DFT results

[HSE06+SOC] CdSe₁₋ₓTeₓ (x = 0.8125)/MgTe heterojunction, (001) orientation, at the in-plane lattice constant of CdSe₀.₀₆₂₅Te₀.₉₃₇₅: CBO (MgTe − CdSe₀.₁₈₇₅Te₀.₈₁₂₅) = 1.213 eV, VBO (CdSe₀.₁₈₇₅Te₀.₈₁₂₅ − MgTe) = 0.601 eV, computed E_g(CdSe₀.₁₈₇₅Te₀.₈₁₂₅) = 1.146 eV, computed E_g(MgTe) = 2.960 eV